First-principles data

When a C atom occupying an O lattice site (C_O) in SrGeO3 (space group P-1) (Wyckoff 2i, at 0.31 0.63 0.67 in direct coordinates) is calculated with HSE06 (remark: further charges may be stable), the charge-state transition level (4+/2+) referenced to the VBM is 1.74 eV, the charge-state transition level (4+/2+) under the CBM is 3.51 eV, the charge-state transition level (2+/0) referenced to the VBM is 2.90 eV, the charge-state transition level (2+/0) under the CBM is 2.34 eV, the charge-state transition level (0/-) referenced to the VBM is 3.23 eV and the charge-state transition level (0/-) under the CBM is 2.02 eV.

We ran HSE06 on a native Cu interstitial (Cu_i) in chalcopyrite CuAlTe2 and found that its charge-state transition level (+/0) referenced to the VBM is 1.47 eV, its charge-state transition level (+/0) under the CBM is 0.79 eV, its charge-state transition level (0/-) referenced to the VBM is 1.53 eV and its charge-state transition level (0/-) under the CBM is 0.73 eV.

We ran r2SCAN with HSE06 band edges on a S atom occupying a N lattice site (S_N) in Ca4SiN4 (space group P2_1/c) (at (0.4, 0.53, 0.6) on a 4e lattice site) (remark: further charges may be stable) and found that its charge-state transition level (+/0) referenced to the VBM is 2.43 eV and its charge-state transition level (+/0) under the CBM is 0.03 eV.

When a P–vacancy defect pair (P_Si–v_O) in α-quartz SiO2 is calculated with HSE06 (remark: the host may rearrange around P_Si–v_O(+2)), the charge-state transition level (2+/+) referenced to the VBM is 1.20 eV and the charge-state transition level (2+/+) under the CBM is 6.59 eV.

When an O atom occupying a F lattice site (O_F) in CsSbF4 (space group Pbam) (Wyckoff position 4h (0.16, 0.1, 0.5)) is calculated with HSE06, the charge-state transition level (+/-) referenced to the VBM is 2.12 eV and the charge-state transition level (+/-) under the CBM is 3.72 eV.

We ran HSE06 on a Ge–Zr defect pair (Ge_Ga–Zr_Ga) in monoclinic Ga2O3 (remark: at or just beyond a band edge in HSE06) and found that its charge-state transition level (2+/0) referenced to the VBM is 4.19 eV and its charge-state transition level (2+/0) under the CBM is -0.01 eV.

When a Co atom occupying a Zr lattice site (Co_Zr) in Pb2ZrTiO6 (space group P4mm) is calculated with r2SCAN with HSE06 band edges (remark: further charges may be stable), the charge-state transition level (+/-) referenced to the VBM is 0.49 eV, the charge-state transition level (+/-) under the CBM is 2.98 eV, the charge-state transition level (-/2-) referenced to the VBM is 1.72 eV, the charge-state transition level (-/2-) under the CBM is 1.76 eV, the charge-state transition level (2-/3-) referenced to the VBM is 3.17 eV and the charge-state transition level (2-/3-) under the CBM is 0.30 eV.

When an Ir atom occupying a Hf site (Ir_Hf) in amorphous hafnium-silicon-oxygen (16.7 at.% Hf, 16.7 at.% Si and 66.7 at.% O) (average over sites) is calculated with r2SCAN (remark: the same calculation in HSE06 failed its lab check; a learned potential made the glass), the charge-state transition level (+/0) referenced to the VBM is 1.01 eV, the charge-state transition level (0/-) referenced to the VBM is 1.82 eV, the charge-state transition level (-/2-) referenced to the VBM is 3.15 eV, the charge-state transition level (2-/3-) referenced to the VBM is 3.62 eV and the charge-state transition level (-/3-) referenced to the VBM is 3.39 eV.

We ran DD-RSH-CAM on a native S interstitial (S_i) in rock-salt BaS and found that its charge-state transition level (2+/0) referenced to the VBM is 0.98 eV, its charge-state transition level (2+/0) under the CBM is 2.91 eV, its charge-state transition level (0/2-) referenced to the VBM is 3.40 eV and its charge-state transition level (0/2-) under the CBM is 0.49 eV.

When La on Ca's site in α-CaAlF5 (space group C2/c) is calculated with r2SCAN with HSE06 band edges (remark: further charges may be stable), the charge-state transition level (+/-) referenced to the VBM is 8.53 eV and the charge-state transition level (+/-) under the CBM is 1.10 eV.

We ran r2SCAN with HSE06 band edges on Mo vacancy in LiInMo3O8 (space group P3m1) and found that its charge-state transition level (-/2-) referenced to the VBM is 1.92 eV and its charge-state transition level (-/2-) under the CBM is 0.76 eV.